Calculated properties

rhombohedral TiV3O6 (R3) was studied in PBEsol (remark: doubtful), where its alloy formation enthalpy from the R-3c parent compounds V2O3 and Ti2O3 equals 7.484 meV per atom.